CaNiGe in C2/m by DFT (r2SCAN) → permittivity at 633 nm (ε1) -4.5, permittivity at 633 nm (ε2) 12
UPd2Si2 in I4/mmm by DFT (r2SCAN) → permittivity at 633 nm (ε1) -2.9, permittivity at 633 nm (ε2) 16
Ag2MgZr in P4/mmm, No. 123 by DFT (r2SCAN) → permittivity at 633 nm (ε1) -3.9, permittivity at 633 nm (ε2) 7.7
Ag2S2SbSe in Cmc2_1, No. 36 by r2SCAN+rVV10 → permittivity at 633 nm (ε1) 8.6, permittivity at 633 nm (ε2) 2.5
Al2BaCa2Ga2 in R-3m, No. 166 by DFT (r2SCAN) → permittivity at 633 nm (ε1) 9.4, permittivity at 633 nm (ε2) 31
AgCu7 in I4/mmm, No. 139 by DFT (r2SCAN) → permittivity at 633 nm (ε1) -11, permittivity at 633 nm (ε2) 7.7
AlPt9Ta2 in P4/mmm, No. 123 by DFT (r2SCAN) → permittivity at 633 nm (ε1) 20, permittivity at 633 nm (ε2) 28
NdNi2Sb2 in I4/mmm, No. 139 by DFT (r2SCAN) → permittivity at 633 nm (ε1) -0.32, permittivity at 633 nm (ε2) 16